Cd4Hg2SSe5 [P3m1] by DFT (LDA) => volume of the unit cell 321.3 Å³, number of atoms in the cell 12
cubic CaSrHg2 [Fm-3m] by PET-OMAD-S (machine-learned potential) => volume of the unit cell 446.9 Å³, number of formula units Z 4
PbSnH2Cl8 [C2/m] by r2SCAN+rVV10 => volume of the unit cell 601.2 Å³, number of formula units Z 2
Sr2Pd3CuBi4 [P-4m2] by DFT-HSE06 => volume of the unit cell (10 atoms) 253.4 Å³, volume per atom 25.34 Å³
Ni3Pd [I4/mmm] by vdW-DF-C09 => volume of the unit cell (8 atoms) 92.76 Å³
monoclinic La3Mg7Ir4 [C2/m] by DFT-r2SCAN => volume of the unit cell (28 atoms) 602.0 Å³, volume per atom 21.50 Å³
monoclinic CdSr2O3 [C2/c] by DFT-PBEsol => volume of the unit cell 369.6 Å³, number of atoms in the cell 24
Sc3Hf3Os4Ir2 [Pmm2] by DFT-r2SCAN => volume of the unit cell 201.7 Å³, number of formula units Z 1